Computed values

Compound; Symmetry; Theory; Unit cell volume (hexagonal axes, Z = 3) [Å³]; Volume per atom [Å³]
rhombohedral Si2CGe; R3m; PET-OMAD-S (machine-learned potential); 180.3; 15.03